{"compound": "CsTi₆Ru₈Os₈Al₈As₂", "space_group": "#123", "method": "DFT (r2SCAN)", "K0 [GPa]": 119}
{"compound": "Fe8Pt", "space_group": "I4/mmm", "method": "DFT (r2SCAN)", "K0 [GPa]": 191}
{"compound": "Sc₂TiO₅", "space_group": "#63", "method": "DFT (r2SCAN)", "K0 [GPa]": 176}
{"compound": "Na2NiV2O4F6·2H2O", "space_group": "P21/c", "method": "r2SCAN+U", "K0 [GPa]": 50}
{"compound": "MgZn₄Te₅", "space_group": "#156", "method": "r2SCAN+rVV10", "K0 [GPa]": 48}
{"compound": "Ta₂Mn₃Fe", "space_group": "#194", "method": "DFT (r2SCAN)", "K0 [GPa]": 167}
{"compound": "Co₅Si₃", "space_group": "#193", "method": "DFT (r2SCAN)", "K0 [GPa]": 197}
{"compound": "KNaCaNbAs₃", "space_group": "#62", "method": "DFT (r2SCAN)", "K0 [GPa]": 35}